Simulation summary

| Crystal | Symmetry | Case | Functional | Mean lattice thermal conductivity at 300 K by the Boltzmann equation in a learned potential [W/(m K)] | Lattice thermal conductivity in its best direction at 300 K by the Boltzmann equation in a learned potential [W/(m K)] | Lattice thermal conductivity in its worst direction at 300 K by the Boltzmann equation in a learned potential [W/(m K)] | Ratio of the best direction's lattice thermal conductivity to the worst's at 300 K by the Boltzmann equation in a learned potential | Mean lattice thermal conductivity with one isotope of each element at 300 K by the Boltzmann equation in a learned potential [W/(m K)] | Mean width of the phonons, as a share of their frequency, at 300 K by the Boltzmann equation in a learned potential [%] | expt. |
|---|---|---|---|---|---|---|---|---|---|---|
| CdPbTe2 | P-421m | temperature: 300 | Boltzmann equation in PET-MAD, on a structure that the potential relaxed and DFT didn't | 0.68 | 0.77 | 0.50 | 1.54 | 0.68 | 6.33 | - |
| AgLaSrTe3 | Pnma | temperature: 300 | Boltzmann equation in PET-MAD, on a structure that the potential relaxed and DFT didn't | 0.91 | 1.33 | 0.64 | 2.09 | 0.91 | 2.29 | - |
| Ag2NiTeO5 | P-1 | temperature: 300 | Boltzmann equation in PET-OMat, on a structure that the potential relaxed and DFT didn't | 0.83 | 1.26 | 0.53 | 2.38 | 0.83 | 5.42 | - |
| Se3SnZr | R-3 | temperature: 300 | Boltzmann equation in PET-MAD, on a structure that the potential relaxed and DFT didn't | 0.99 | 1.01 | 0.93 | 1.09 | 0.99 | 4.90 | - |
| Mg2O3V | P-3m1 | temperature: 300 | Boltzmann equation in PET-OMat, on a structure that the potential relaxed and DFT didn't | 20.78 | 22.27 | 17.80 | 1.25 | 21.86 | 0.96 | - |
| GaLiO4Zn2 | Pmn21 | temperature: 300 | Boltzmann equation in PET-MAD, on a structure that the potential relaxed and DFT didn't | 19.70 | 19.91 | 19.34 | 1.03 | 20.56 | 1.02 | - |
| F4Ga2O | P-1 | temperature: 300 | Boltzmann equation in PET-MAD, on a structure that the potential relaxed and DFT didn't | 3.88 | 5.92 | 2.76 | 2.15 | 3.89 | 3.20 | - |
| BeTe2Zn | P-4m2 | temperature: 300 | Boltzmann equation in PET-MAD, on a structure that the potential relaxed and DFT didn't | 20.22 | 22.51 | 15.64 | 1.44 | 21.81 | 0.70 | - |
| Pd3SnO8 | P21/c | temperature: 300 | Boltzmann equation in PET-MAD, on a structure that the potential relaxed and DFT didn't | 16.79 | 19.10 | 14.04 | 1.36 | 17.13 | 0.77 | - |
| boron nitride | P63/mmc | temperature: 300, grain: 20 | Boltzmann equation in PET-OMAD, on a structure that the potential relaxed and DFT didn't | 200.48 | 299.11 | 3.21 | 93.07 | 240.23 | 0.40 | BN (phase not stated): thermal conductivity = 60 W/(m K) (ceramic, 298 to 373 K) |
| Ge2PbSnTe4 | R3m | temperature: 300 | Boltzmann equation in PET-MAD, on a structure that the potential relaxed and DFT didn't | 1.12 | 1.29 | 0.79 | 1.63 | 1.13 | 3.55 | - |